Calculated properties

[rVV10] S3Sb2 in P21/c, #14: unit cell volume (20 atoms) = 531.4 Å³
[PET-OMAD-S (machine-learned potential)] HfMoN2Zr in R3m, #160: unit cell volume (hexagonal axes) = 191.8 Å³, number of formula units Z = 3, volume per atom = 12.78 Å³